DFT results

Ni₃Ge₂ in Cmcm, no. 63 by r2SCAN => nickel 3d occupation number per atom 8.9, DOS-weighted average of E − E_F over occupied Ni 3d states -2.20 eV, germanium 4s occupation number per atom 1.5, DOS-weighted average of E − E_F over occupied Ge 4s states -9.34 eV, germanium 4p occupation number per atom 3.0, DOS-weighted average of E − E_F over occupied Ge 4p states -4.08 eV
Sc4Ru2In5 in P2/m by r2SCAN => indium 5p occupation number per atom 2.2, DOS-weighted average of E − E_F over occupied In 5p states -2.73 eV
Al₂BiSb in I4̄2d, no. 122 by r²SCAN+rVV10 => aluminum 3p occupation number per atom 1.9, bismuth 6s occupation number per atom 1.5, occupied Bi 6s band center relative to the valence band maximum -10.99 eV, bismuth 6p occupation number per atom 3.5, occupied Bi 6p band center relative to the valence band maximum -2.44 eV, antimony 5s occupation number per atom 1.4
CsLaPdO3 in C2/m by r2SCAN => cesium 5p occupation number per atom 5.9, occupied Cs 5p band center relative to the valence band maximum -8.46 eV, lanthanum 5d occupation number per atom 1.2, occupied La 5d band center relative to the valence band maximum -3.13 eV, lanthanum 4f occupation number per atom 0.2, occupied La 4f band center relative to the valence band maximum -2.06 eV
Zr₆CrAl₂ in P6̄2m, no. 189 by r2SCAN => zirconium 4d occupation number per atom 3.0, DOS-weighted average of E − E_F over occupied Zr 4d states -1.38 eV, chromium 3d occupation number per atom 5.0, DOS-weighted average of E − E_F over occupied Cr 3d states -1.99 eV, aluminum 3p occupation number per atom 2.4, DOS-weighted average of E − E_F over occupied Al 3p states -1.91 eV
Mn₃Pd₂Au₃ in P6̄2m, no. 189 by r2SCAN => manganese 3d occupation number per atom 5.4, DOS-weighted average of E − E_F over occupied Mn 3d states -3.50 eV, palladium 4d occupation number per atom 9.4, DOS-weighted average of E − E_F over occupied Pd 4d states -3.39 eV, gold 5d occupation number per atom 9.7, DOS-weighted average of E − E_F over occupied Au 5d states -4.73 eV
Y₄PdSi₃ in Pmm2, no. 25 by r2SCAN => yttrium 4d occupation number per atom 2.1, DOS-weighted average of E − E_F over occupied Y 4d states -2.01 eV, palladium 4d occupation number per atom 9.2, DOS-weighted average of E − E_F over occupied Pd 4d states -3.55 eV, silicon 3p occupation number per atom 3.0, DOS-weighted average of E − E_F over occupied Si 3p states -2.77 eV
Na7In3Se8 in P-1 by r²SCAN+rVV10 => indium 5s occupation number per atom 1.0, occupied In 5s band center relative to the valence band maximum -5.69 eV, indium 5p occupation number per atom 1.6, selenium 4p occupation number per atom 4.9, occupied Se 4p band center relative to the valence band maximum -1.49 eV
Cs₂KTlO₃ in C2/m, no. 12 by r²SCAN+rVV10 => thallium 6p occupation number per atom 0.9, occupied Tl 6p band center relative to the valence band maximum -2.11 eV, oxygen 2p occupation number per atom 5.1, occupied O 2p band center relative to the valence band maximum -0.76 eV
CsGeTaSe₅ in P1̄, no. 2 by r²SCAN+rVV10 => cesium 5p occupation number per atom 6.0, occupied Cs 5p band center relative to the valence band maximum -7.82 eV, germanium 4s occupation number per atom 1.3, occupied Ge 4s band center relative to the valence band maximum -9.22 eV, germanium 4p occupation number per atom 2.3, tantalum 5d occupation number per atom 3.6
In₆Sn₂Bi in C2/c, no. 15 by r2SCAN => tin 5p occupation number per atom 2.4, DOS-weighted average of E − E_F over occupied Sn 5p states -2.77 eV, bismuth 6s occupation number per atom 1.7, DOS-weighted average of E − E_F over occupied Bi 6s states -10.75 eV, bismuth 6p occupation number per atom 3.1, DOS-weighted average of E − E_F over occupied Bi 6p states -2.65 eV
CrTiIrO₆ in P4₂nm, no. 102 by r²SCAN+U => oxygen 2p occupation number per atom 4.9, occupied O 2p band center relative to the valence band maximum -3.98 eV
Y₂MgIr₄Sn₃ in P4̄m2, no. 115 by r2SCAN => yttrium 4d occupation number per atom 1.9, DOS-weighted average of E − E_F over occupied Y 4d states -2.65 eV, iridium 5d occupation number per atom 8.3, DOS-weighted average of E − E_F over occupied Ir 5d states -2.55 eV, tin 5s occupation number per atom 1.4, DOS-weighted average of E − E_F over occupied Sn 5s states -8.40 eV
Hf₂Cu₅Zn₅ in Pmmm, no. 47 by r2SCAN => hafnium 5d occupation number per atom 3.5, DOS-weighted average of E − E_F over occupied Hf 5d states -2.20 eV, copper 3d occupation number per atom 9.7, DOS-weighted average of E − E_F over occupied Cu 3d states -3.55 eV, zinc 3d occupation number per atom 10, DOS-weighted average of E − E_F over occupied Zn 3d states -7.64 eV
BaPdCuSn₂ in I4̄m2, no. 119 by r2SCAN => barium 5p occupation number per atom 6.0, DOS-weighted average of E − E_F over occupied Ba 5p states -13.48 eV, palladium 4d occupation number per atom 9.4, DOS-weighted average of E − E_F over occupied Pd 4d states -3.04 eV, copper 3d occupation number per atom 9.8, DOS-weighted average of E − E_F over occupied Cu 3d states -2.93 eV
La₂Ir₃AuAs₄ in P4̄m2, no. 115 by r2SCAN => lanthanum 5d occupation number per atom 2.2, DOS-weighted average of E − E_F over occupied La 5d states -2.96 eV, lanthanum 4f occupation number per atom 0.2, DOS-weighted average of E − E_F over occupied La 4f states -1.85 eV, iridium 5d occupation number per atom 7.9, DOS-weighted average of E − E_F over occupied Ir 5d states -3.00 eV